tetragonal SnAu2Y2 (space group P4_2/mnm) / r2SCAN meta-GGA / mass per unit volume 9.82 g/cm^3 / energy above the convex hull of competing phases 40 meV per atom / cohesion energy 4.59 eV/atom / DOS at the Fermi level 0.33 per eV per atom